Calculated properties

Crystal, Space group, Functional, B0 [GPa], expt.
Mo3Ni3C, Fd-3m, r²SCAN, 283, -
Sc3Zr3CuTe2, P-62m, r²SCAN, 101, -
BaNiP2, Pmma, r²SCAN, 44, -
MgHgZnSe3, P3m1, GGA-PBEsol, 53, -
Zr4RhPd, P4/mmm, r²SCAN, 134, -
HfTiIr4Zn2, P4/mmm, r²SCAN, 239, -
Ba2ZnTe2F2, P-4m2, SevenNet-0 (machine-learned potential), 36, -
kagome-staircase nickel orthovanadate, -, revPBE, 120, "bulk modulus 139 GPa (kagome staircase, orthorhombic, 298 K, third-order Birch-Murnaghan fit, hydrostatic data up to 7.6 GPa, synchrotron powder XRD)"
Fe4PdNi5, Pmmm, EAM (force field), 142, -
Ba2CuAuO4, P4/mmm, SevenNet-0 (machine-learned potential), 68, -
NaZn3Ga2, P6/mmm, r²SCAN, 53, -
Lu3Co2Zn, P4/mmm, r²SCAN, 82, -